LaIrB [I41md] by DFT-PBE => cell volume V (Z = 4) 218.5 Å³, volume per atom 18.21 Å³
SnGeN₂ [R3m] by PET-OMat-S (machine-learned potential) => cell volume V (hexagonal axes) 212.6 Å³, number of formula units Z 3, volume per atom 17.72 Å³
Al₂HfTe₅ [P2₁/m] by r²SCAN+rVV10 => cell volume V 1555 Å³, number of formula units Z 6, volume per atom 32.39 Å³
AlGaBP₃ [Pm] by DFT-PBE => cell volume V (12 atoms) 210.5 Å³
Ba₂NiFeO₆ [R-3m] by PBE+U => cell volume V (hexagonal axes, 60 atoms) 793.2 Å³, volume per atom 13.22 Å³
Pt₂PdNiSi₄ [Pm] by DFT-r2SCAN => cell volume V 114.0 Å³, number of atoms in the cell 8
CaCo₂SnO₆ [R32] by MACE-MPA-0 (machine-learned potential) => cell volume V (hexagonal axes) 319.7 Å³, number of atoms in the cell 30
HfZr₂Ta₅Si₄ [Cmm2] by DFT-r2SCAN => cell volume V (24 atoms) 407.7 Å³